First-principles data

Task: estimate the r2SCAN result for AlAs3In4Sb2 (R3m) (+0.75% biaxial strain parallel to (0001)).
Answer: lowest optical phonon at the zone centre (negative if imaginary) 29.13 cm⁻¹

Q: What does r2SCAN give for Cu2GaAlTe4 (I-42m)?
A: The density is 5.572 g/cm³, the mean distance to the nearest neighbour is 2.588 Å, the lattice constant a is 6.010 Å, the lattice constant c is 12.11 Å and the mean distance from the Ga site to its 4 nearest neighbours is 2.659 Å.

Task: estimate the r2SCAN+rVV10 result for C5H6OS (P212121).
Answer: field gradient Vzz (O) 17.2 ×10²¹ V/m², field gradient's asymmetry (O) 0.82, quadrupole coupling size (O) 10.6 MHz, highest NQR line (O) 2.90 MHz, field gradient Vzz (S) 16.4 ×10²¹ V/m² and field gradient's asymmetry (S) 0.52

Q: What does r2SCAN give for H8Mg2Na2Ru (Pbam)?
A: The energy above hull is 0.0 meV/atom, the cohesive energy is 2.74 eV/atom and the density is 2.49 g/cm³.

Task: estimate the r2SCAN result for CaLaMgIn (F-43m).
Answer: reflectance (450 nm) 65 %, reflectance (550 nm) 66 %, reflectance (633 nm) 61 % and reflectance (650 nm) 60 %

Task: estimate the r2SCAN result for Cu2Mg2Y (I4/mmm).
Answer: interband ε2 (3 eV) 6.7 and interband ε2 (5 eV) 4.7

Q: What does r2SCAN give for CuSb3Ti2 (P-4m2)?
A: The interband ε2 (0.5 eV) is 34, the interband ε2 (0.75 eV) is 30, the interband ε2 (1 eV) is 25, the interband ε2 (1.25 eV) is 22, the interband ε2 (1.5 eV) is 20 and the interband ε2 (2 eV) is 18.

Q: What does r2SCAN with HSE06 band edges give for the VB/InAs (001) metal-semiconductor junction (remark: this method failed its lab check)?
A: The electron barrier is -0.34 eV and the hole barrier is 0.59 eV.